First-principles data

monoclinic Hg₆S₅Se (C2/m)
functional: PBEsol
softest optical mode frequency at q = 0 (negative if unstable): -116.5 cm⁻¹